Computed values

| crystal | space group | functional | average QTAIM atomic volume of Ce [Å³] | average QTAIM atomic volume of V [Å³] | average QTAIM atomic volume of Sb [Å³] | average QTAIM atomic volume of O [Å³] |
|---|---|---|---|---|---|---|
| CeVSbO6 | P-31c | r2SCAN+U | 16.4 | 7.5 | 8.9 | 13.6 |